Calculated properties

Formula; Space group; Method; Result
BaGe6; R-3c; r2SCAN; "unit cell volume (hexagonal axes, Z = 6) 1055 Å³; volume per atom 25.12 Å³"
Ba2NiGe2O7; P21212; PBE+U; conventional cell volume (Z = 2) 401.5 Å³
C (carbon); Fd3̄m, #227; r2SCAN; "unit cell volume 45.24 Å³; number of atoms in the cell 8"
filled skutterudite PrRu₄P₁₂; -; PBEsol; unit cell volume (34 atoms) 517.1 Å³
Al1 Cu2 S4 Tl1; I4̄2m, #121; HSE06; "unit cell volume (Z = 2) 326.2 Å³; volume per atom 20.39 Å³"
TiRhBi; F-43m; r2SCAN; "unit cell volume 241.9 Å³; number of atoms in the cell 12"
SrCaBeP2; Cmc21; PBEsol; "conventional cell volume 423.3 Å³; number of atoms in the cell 20"
At1 F1 Ra1; P4/nmm, #129; PET-MAD-S 1.6 (machine-learned potential); conventional cell volume (Z = 2) 209.7 Å³
Ca6 Mn7 Na1 Te14; R3̄, #148; r2SCAN; cell volume V (hexagonal axes, Z = 3) 2388 Å³
ordered Zn₀.₇₅Cd₀.₂₅Te; P4̄3m, #215; PBEsol; "volume of the conventional unit cell 236.1 Å³; number of atoms in the cell 8; volume per atom 29.51 Å³"
NbV2Zn3; C2/m; HISS; cell volume (Z = 2) 170.5 Å³
Au1 Bi2 F8; C2/m, #12; PBEsol; "cell volume (Z = 2) 311.3 Å³; volume per atom 14.15 Å³"